Ag4TeO5 in C2/c; r2SCAN+rVV10; volume of the conventional unit cell (80 atoms): 1070 Å³; volume per atom: 13.38 Å³
aragonite (calcium carbonate); B3LYP; volume of the conventional unit cell (20 atoms): 233.8 Å³; volume per atom: 11.69 Å³
TaW5Ti in Fmm2; HSE; volume of the conventional unit cell: 450.7 Å³; number of atoms in the cell: 28
LaAgPb in P6_3mc; r²SCAN; volume of the conventional unit cell (6 atoms): 165.5 Å³; volume per atom: 27.59 Å³
SrAuZn2Si in Fmm2; HSE12+SOC; volume of the conventional unit cell: 403.4 Å³; number of atoms in the cell: 20
4H-carborundum in P6_3mc; r²SCAN; volume of the conventional unit cell: 82.65 Å³; number of formula units Z: 4; volume per atom: 10.33 Å³
RuSi2 in Fm-3m; GGA-PBE; volume of the conventional unit cell: 183.0 Å³; number of formula units Z: 4; volume per atom: 15.25 Å³
Cs4CdNi3F12 in R-3m; GGA-PBE; volume of the conventional unit cell (hexagonal axes, Z = 3): 1064 Å³